Simulation summary

Task: estimate the r2SCAN+rVV10 result for ZrTiSe4 (P2/m).
Answer: reflectance at a wavelength of 450 nm 26 %, reflectance at a wavelength of 550 nm 39 %, reflectance at a wavelength of 633 nm 47 % and reflectance at a wavelength of 650 nm 47 %